DFT results

crystal	space group	theory	computed absorption threshold measured from the band-gap energy [eV]	optical absorption edge at 10 μm⁻¹ (direct transitions only) [eV]	coefficient of direct absorption for 589 nm light [per μm]	ideal solar conversion efficiency of a 0.5 micron thick PV cell without phonon-assisted absorption [%]
monoclinic LaBiZnFeO₆	Pc	r²SCAN+U shifted to the HSE06 gap	0.20	1.27	15	25.0
trigonal Cd₂TeS	P3m1	r²SCAN+rVV10 shifted to the HSE06 gap	0.08	3.21	3.2	23.7
Sr3CaTc2N6	P-3m1	r²SCAN shifted to the HSE06 gap	0.31	3.72	0.00	12.8
KAg2OsCl8	P-1	r²SCAN+rVV10 shifted to the HSE06 gap	0.08	0.75	9.8	16.5